[r2SCAN+rVV10] I4/mcm Zr2Si(101)/Pmn21 Te2SO7(010) stack: shortest distance across = 2.14 Å, interface dipole = -2.70 eV
[r2SCAN+rVV10] Fd-3m PrMg2(110)/I-42d AgGaS2(101) stack: shortest distance across = 2.43 Å, interface dipole = -0.98 eV
[r2SCAN+rVV10] Fm-3m Al(110)/Pnma LaAsTe(001) stack: shortest distance across = 2.58 Å, interface dipole = 0.323 eV
[r2SCAN+rVV10] P63/mmc Ru(10-10)/Pmn21 Cu2MgSiSe4(010) stack: shortest distance across = 2.46 Å, interface dipole = 0.17 eV
[r2SCAN+rVV10] P63/mmc Zr(10-10) on I4/mmm CaO2(001): shortest distance across = 1.92 Å, interface dipole = -1.50 eV
[r2SCAN+rVV10] Fm-3m CaTe(100)/6H SiC(0001)B stack: shortest distance across = 2.22 Å
[r2SCAN+rVV10] I4/mmm In(101) on I41/amd ZrSiO4(100): shortest distance across = 2.37 Å, interface dipole = -0.223 eV
[r2SCAN+rVV10] Fm-3m VN(100) on P4/nmm Bi2OS2(001): shortest distance across = 2.62 Å
[r2SCAN+rVV10] Fm-3m LaSb(100)/Fm-3m CsH(100) stack: shortest distance across = 2.80 Å, interface dipole = 2.90 eV
[r2SCAN+rVV10] I4/mmm TiGa3(112)/R-3m B6O(01-12) stack: shortest distance across = 2.03 Å, interface dipole = -0.64 eV
[r2SCAN+rVV10] R3m NiS(11-20)/Fd-3m HfW2(100) stack: shortest distance across = 2.35 Å, contact potential = 1.87 eV
[r2SCAN+rVV10] P-62m TaN(11-20)/P4/mbm Mo3B2(201) stack: shortest distance across = 1.48 Å
[r2SCAN+rVV10] P4/mmm NbRu(111)/C2/c ZrMo2O8(20-1) stack: shortest distance across = 2.02 Å, interface dipole = -1.07 eV
[r2SCAN+rVV10] P4/mmm FePt(100) on R-3m Sb2Te3(0001): shortest distance across = 2.69 Å, interface dipole = 0.23 eV
[r2SCAN+rVV10] P63/mmc Cr2AlC(0001)/Fm-3m LiF(100) stack: shortest distance across = 2.34 Å, interface dipole = 2.66 eV
[r2SCAN+rVV10] Fm-3m Ag(111) on R-3m KLaTe2(10-14): shortest distance across = 2.95 Å, interface dipole = 1.30 eV